Simulation summary

Within r2SCAN, Fe2Co5Ni2Pd3 in C2/m, No. 12 (remark: doubtful: it includes the strain energy of another functional's geometry) is found to have a Fe2Co5Ni5–Fe2Co5Pd5 mixing energy (C2/m endmembers as reference) of 8.191 meV/atom.